DFT results

tetragonal ZrIrPtIn (No. 119); DFT (r2SCAN); shortest Ir–In bond length: 2.87 Å; shortest Zr–Ir bond length: 2.87 Å; shortest Zr–Pt bond length: 2.87 Å
triclinic Fr2Pu3O8(TeO3)2 (No. 2); r2SCAN+U; shortest Pu–O bond length: 1.77 Å; shortest Te–O bond length: 1.85 Å; shortest Fr–O bond length: 3.08 Å
BaCo6Ga12 (R-3m); DFT (r2SCAN); shortest Co–Ga bond length: 2.37 Å; shortest Ba–Ga bond length: 3.31 Å
La2Pd4Zn3 (Cmce); DFT (r2SCAN); shortest Pd–Zn bond length: 2.57 Å; shortest La–Pd bond length: 2.95 Å
K3SrMg2Cl9 (P-3m1); r2SCAN+rVV10; shortest Mg–Cl bond length: 2.43 Å; shortest Sr–Cl bond length: 2.80 Å; shortest K–Cl bond length: 3.30 Å
monoclinic BaCoCr2O8 (No. 12); r2SCAN+U; shortest Cr–O bond length: 1.63 Å; shortest Co–O bond length: 2.04 Å; shortest Ba–O bond length: 2.79 Å
orthorhombic Ta2Cr (No. 63); DFT (r2SCAN); shortest Ta–Cr bond length: 2.61 Å
triclinic RaSrAmSbO6 (No. 2); DFT (r2SCAN); shortest Sb–O bond length: 2.00 Å; shortest Am–O bond length: 2.30 Å; shortest Sr–O bond length: 2.63 Å; shortest Ra–O bond length: 2.83 Å
monoclinic CoNSe (No. 12); r2SCAN+rVV10; distance between nearest nitrogen atoms: 1.09 Å; shortest Co–Se bond length: 2.34 Å
Mo2NiRh (Pmmn); DFT (r2SCAN); distance between nearest molybdenum atoms: 2.61 Å; shortest Ni–Rh bond length: 2.65 Å
Hf2In (P63/mmc); DFT (r2SCAN); shortest Hf–In bond length: 2.88 Å; distance between nearest hafnium atoms: 3.00 Å
orthorhombic CaGaAs (No. 62); DFT (r2SCAN); shortest Ga–As bond length: 2.52 Å; shortest Ca–As bond length: 2.97 Å